Computed values

| Compound | Space group | Theory | Conventional cell volume (hexagonal axes, 30 atoms) [Å³] | Volume per atom [Å³] |
|---|---|---|---|---|
| CoAlO3 | No. 161 | r2SCAN meta-GGA | 254.4 | 8.480 |